Simulation summary

formula; symmetry; theory; result
alpha-W2C; P-3m1; r²SCAN; unit cell volume (Z = 1) 37.46 Å³
Ti₅Rh₃; Im-3m; PET-OMAD-S (machine-learned potential); unit cell volume (16 atoms) 234.3 Å³
Zn₂TeS; Cm; HSE; "unit cell volume 386.4 Å³; number of formula units Z 4; volume per atom 24.15 Å³"
alpha-quartz SiO2; P3221; GGA-PBE; "unit cell volume 120.1 Å³; number of formula units Z 3"
Ag₂TeI₆; R-3; r2SCAN+rVV10; "unit cell volume (hexagonal axes) 961.2 Å³; number of formula units Z 3"
thorium oxide selenide; P4/nmm; GGA-PBEsol; "unit cell volume 111.8 Å³; number of atoms in the cell 6; volume per atom 18.64 Å³"
Cu₃SiTe₄; I-42m; r2SCAN+rVV10; "unit cell volume 404.0 Å³; number of formula units Z 2"
TlCu₃Co₄O₁₂; Im-3; r2SCAN+U; "unit cell volume 358.4 Å³; number of atoms in the cell 40; volume per atom 8.960 Å³"
cubic disilver oxide; -; DFT-LDA; "unit cell volume (Z = 2) 99.70 Å³; volume per atom 16.62 Å³"
Pb3FeAs8O24; P2/m; r2SCAN+U+rVV10; "unit cell volume (36 atoms) 431.6 Å³; volume per atom 11.99 Å³"
AlBSb₂; P-4m2; GGA-PBEsol; "unit cell volume 93.34 Å³; number of formula units Z 1; volume per atom 23.34 Å³"
LiInCo₄Se₈; F-43m; RPBE+U; "unit cell volume 1161 Å³; number of formula units Z 4"
ZnCd₃At₈; P-3m1; HSE06+D3; "unit cell volume 465.0 Å³; number of formula units Z 1"
Zr4Ti4CuAg3; Cm; PET-OMat-S (machine-learned potential); "unit cell volume 455.0 Å³; number of formula units Z 2"
Ir₄Cu₃Ni; Fmm2; r²SCAN; "unit cell volume 417.2 Å³; number of atoms in the cell 32"
FeGeF₇; P2₁/m; r2SCAN+U+rVV10; unit cell volume (Z = 2) 233.3 Å³
Be3Al2P4; I-42m; r²SCAN; "unit cell volume 293.9 Å³; number of formula units Z 2"
monoclinic Na3YCl6; P21/c; r²SCAN; "unit cell volume 500.4 Å³; number of formula units Z 2"
YRhPtZn; F-43m; SevenNet-0 (machine-learned potential); "unit cell volume (Z = 4) 281.8 Å³; volume per atom 17.61 Å³"
YAP (yttrium monoaluminate); -; PBE0; "unit cell volume 202.6 Å³; number of atoms in the cell 20"
MnCoP; Pnma; MACE-MPA-0 (machine-learned potential); "unit cell volume (Z = 4) 135.2 Å³; volume per atom 11.27 Å³"
W₃SeS; Cmcm; GFN1-xTB (tight binding); unit cell volume (Z = 4) 337.0 Å³
InAl₂N₃; Imm2; r²SCAN; "unit cell volume (12 atoms) 142.9 Å³; volume per atom 11.91 Å³"
LiPbBrF₂; P4mm; r2SCAN+rVV10; "unit cell volume 95.40 Å³; number of atoms in the cell 5"